Simulation summary

We ran r²SCAN shifted to the HSE06 gap on RaInIO6 (space group P312, #149) and found that its refractive index at 589 nm (E ⊥ c) is 1.82 and its refractive index n_c at 589 nm is 1.80.
We ran r²SCAN with HSE06 band edges on Nb3Au on SiGe(001) (remark: this method failed its lab check) and found that its electron injection barrier is 0.49 eV and its hole injection barrier is 0.54 eV.
When Sc2TeS2 (space group Immm, #71) is calculated with HSE06+SOC, the Seebeck coefficient at zero doping and T = 900 K is 192 uV/K.
When Zr10Ga6N (space group P-31m, #162) is calculated with r2SCAN, the bulk modulus B is 121 GPa.
When D022 TaAl3 (space group I4/mmm) (+0.75% shear strain between [100] and [001]) is calculated with LDA, the N(E) within ~0.2 eV of E_F is 0.162 states/eV per atom, the ⟨v_F⟩ is 3.270 10⁵ m/s, the strain energy per atom is 0.302 meV/atom and the shear stress σ_s is 0.849 GPa.
When Hf2Cr3Mn (space group C2/m) is calculated with r2SCAN, the elastic stiffness C11 is 192 GPa, the elastic stiffness C12 is 41.1 GPa, the elastic stiffness C13 is 65.6 GPa, the elastic stiffness C22 is 203 GPa, the elastic stiffness C23 is 39.1 GPa and the elastic stiffness C33 is 213 GPa.
When CsCrOsO6 (space group P312) is calculated with r2SCAN, the paramagnetic Curie–Weiss temperature is -308 K.
When Pd4SnSb (space group Pnma, #62) is calculated with r2SCAN, the crystallographic density D_x is 10.74 g/cm^3, the energy above the convex hull of competing phases is 13 meV/atom, the E_coh is 4.18 eV per atom and the total density of states (TDOS) at E_F is 0.25 per eV per atom.
We ran r2SCAN on MgIrIn (space group Fddd) and found that its number of 5d electrons per iridium atom in filled states is 8.4, its band center ε_5d − E_F of occupied Ir states is -2.52 eV, its number of 5s electrons per indium atom in filled states is 1.2, its band center ε_5s − E_F of occupied In states is -6.13 eV, its number of 5p electrons per indium atom in filled states is 2.4 and its band center ε_5p − E_F of occupied In states is -3.55 eV.
We ran r²SCAN+rVV10 on tantalum carbide (100) deposited on Ba3As14(001) and found that its shortest nearest-neighbour distance across the interface is 2.70 Å and its interface dipole is -1.73 eV.
When a H_{i} center in Ag2AlBS4 (space group I-4, #82) (defect formation energy minimized over growth conditions) is calculated with r²SCAN with HSE06 band edges, the E_form at the VBM (q = +1) is 0.39 eV, the E_form at the VBM (q = 0) is 2.48 eV and the E_form at the VBM (q = -1) is 3.29 eV.
We ran r2SCAN on a (100)-oriented surface of PrMoO4Br (space group P-1, #2) (O-terminated, with O and Br beneath, from the bulk band edges) (remark: 4f levels left out) and found that its surface IP is 7.5 eV.
When amorphous Si61B39 at 2.450 g/cm³ is calculated with r²SCAN+rVV10 (remark: a learned potential made the glass), the harmonic specific heat at 100 K is 0.275 J/g·K, the harmonic specific heat at 150 K is 0.461 J/g·K, the harmonic specific heat at 200 K is 0.613 J/g·K, the harmonic specific heat at 250 K is 0.731 J/g·K, the harmonic specific heat at 300 K is 0.820 J/g·K and the harmonic specific heat at 400 K is 0.938 J/g·K.
When a nearest-neighbor Hf_{Ga}–Li_{Ga} pair in monoclinic gallia is calculated with HSE06, the total magnetisation (charge state +1) is 2 μB, the total magnetisation (charge state 0) is 1 μB and the total magnetisation (charge state -1) is 0 μB.
We ran r²SCAN+rVV10 shifted to the HSE06 gap on Cs3KAu6S5 (space group P31m) and found that its refractive index at 589 nm (E ⊥ c) is 2.38 and its refractive index n_c at 589 nm is 2.15.
We ran r2SCAN on BaSrCa2Ni (space group P4/mmm, #123) and found that its average volume per atom is 40 Å^3/atom.
We ran r²SCAN with hybrid band edges on gallium nitride covered by a-Zr0.8La0.2O1.9 (remark: a learned potential made the glass; this method failed a lab check: barrier for electrons) and found that its electron barrier from GaN into Zr0.8La0.2O1.9 is 1.385 eV.
We ran r2SCAN on Yb5Si3 (space group P63/mcm) and found that its ħω_p is 0.79 eV, its √⟨v_F²⟩ is 0.42 ×10⁵ m/s, its ρλ is 61.3 ×10⁻¹⁶ Ω m², its smallest intraband plasma frequency is 0.64 eV, its maximum plasma frequency is 1.02 eV and its resistivity–mean free path product along the best axis is 47.3 ×10⁻¹⁶ Ω m².
We ran r²SCAN+U on La2CoCrO6 (space group R-3) and found that its elastic stiffness C15 is 4.0 GPa.
When Ca7Ni4Sn13 (space group P4/m) is calculated with r2SCAN, the DOS(E_F) is 0.42 per eV per atom.
When Rb2BiSbO4 (space group C2, #5) (ε_[100] = -1.5%, uniaxial) is calculated with optPBE-vdW, the theoretical band gap E_g is 2.0 eV.
We ran r2SCAN on La3Ag2Zn2Si4 (space group Immm, #71) and found that its mean imaginary dielectric constant ε₂ due to interband transitions at wavelengths of 800 to 2500 nm is 24.
We ran SevenNet-0 (machine-learned potential) on Co2TaN3 (space group C2/m, #12) (remark: without LO-TO splitting) and found that its highest-frequency Γ mode without LO–TO splitting is 533 cm^-1.
When a (010)-oriented surface of SnGeSi (space group Imma, #74) (8.4 Å thick hydrogen-passivated film) is calculated with HSE06, the theoretical minimum vertical band gap is 0.798 eV.
When HfPd5Al (space group P4/mmm, #123) is calculated with r2SCAN, the magnitude of the Al quadrupole coupling constant is 1.06 MHz and the Al NQR frequency ν_NQR (highest line) is 0.319 MHz.
We ran r2SCAN on Ta2Co2RuIrZn2 (space group P-4m2, #115) and found that its interband ε_2 at 3 eV is 19 and its interband ε_2 at 5 eV is 11.
We ran r²SCAN+rVV10 on Ag2HgSnSe2S2 (space group Fmm2, #42) and found that its EFG tensor eigenvalue V_zz for Ag is 5.22 ×10²¹ V/m², its EFG tensor eigenvalue V_zz for Sn is -0.24 ×10²¹ V/m², its EFG tensor eigenvalue V_zz for Se is 25.6 ×10²¹ V/m² and its electric field gradient asymmetry η at the selenium nucleus is 1.
When zinc silicon phosphide (ZnSiP2) (space group Pna21, #33) is calculated with HSE06, the average volume per atom is 19 Å^3/atom.
We ran HSE06 on the (110) surface of Hf4MoPd (space group P4/mmm) (9.4 Å film) and found that its theoretical band gap E_g is 0.0 eV.
When LiLuNiGe (space group F-43m, #216) is calculated with r2SCAN, the lowest q = 0 optical phonon frequency ν_opt (minus sign if imaginary) is 160.2 cm^-1.
We ran r2SCAN on InNbOCl4 (space group C2, #5) and found that its band gap E_g neglecting spin-orbit coupling (r2SCAN) is 1.27 eV.
When a (100)-oriented surface of ErSF (space group P4/nmm, #129) (ErSF-terminated, with ErSF beneath, from the bulk band edges) is calculated with HSE06 (remark: 4f levels left out), the CBM depth below vacuum is 3.9 eV.